Task: estimate the SevenNet-0 (machine-learned potential) result for In2Se (space group P-3m1).
Answer: unit-cell volume (Z = 1) 84.53 Å³

Q: What does DFT (r2SCAN) give for ordered In0.5Ga1.5PBi (space group Pm)?
A: The unit-cell volume (8 atoms) is 214.9 Å³.

Q: What does DFT (r2SCAN) give for InLaO (space group P4/nmm)?
A: The unit-cell volume (6 atoms) is 143.4 Å³.

Task: estimate the DFT (r2SCAN) result for Ta (space group I4/mmm).
Answer: unit-cell volume 36.89 Å³ and number of atoms in the cell 2

Q: What does r2SCAN+U give for Ni2Y2O5 (space group Cmcm)?
A: The unit-cell volume is 420.1 Å³, the number of atoms in the cell is 36 and the volume per atom is 11.67 Å³.

Task: estimate the MS1 result for Ir5V2Nb (space group Amm2).
Answer: unit-cell volume 224.4 Å³ and number of formula units Z 2

Q: What does DFT (r2SCAN) give for BeCd4SeTe4 (space group R3m)?
A: The unit-cell volume (hexagonal axes) is 941.7 Å³, the number of atoms in the cell is 30 and the volume per atom is 31.39 Å³.

Task: estimate the r2SCAN+D3(BJ) result for Nb3Te2 (space group I4/mmm).
Answer: unit-cell volume 222.0 Å³ and number of formula units Z 2

Q: What does PET-OMat-S (machine-learned potential) give for Bi (space group I41/amd)?
A: The unit-cell volume (4 atoms) is 139.0 Å³.

Task: estimate the DFT (r2SCAN) result for TaHfSi2C4 (space group P3m1).
Answer: unit-cell volume 101.3 Å³ and number of atoms in the cell 8

Q: What does DFT (PBEsol) give for Ba2HfZrSb4 (space group P2/m)?
A: The unit-cell volume is 247.9 Å³ and the number of formula units Z is 1.

Q: What does r2SCAN-L give for CsRb3Te2 (space group P-4m2)?
A: The unit-cell volume (6 atoms) is 318.3 Å³ and the volume per atom is 53.05 Å³.